Computed values

DD-r²SCANH run on Al₂BaS₄ (I422, tetragonal) finished: computed VBM–CBM gap = 5.62 eV; vs measured: Al2BaS4 (cubic, Pa-3): band gap 4.1 eV
mBEEF run on ClCs (P6₃/mmc, hexagonal) finished: computed VBM–CBM gap = 5.54 eV; vs measured: ClCs (Pm-3m): band gap 8.0 eV
HSE06 run on ordered TaTe₀.₂₅S₁.₇₅ (R3m, rhombohedral) finished: computed VBM–CBM gap = 0.00 eV
HSE06+D3(BJ) run on bismuthinite (Bi₂S₃), -3% uniaxial strain along [001] finished: computed VBM–CBM gap = 1.93 eV; vs measured: unstrained Bi2S3 (Pnma): band gap 1.3 eV (298 K)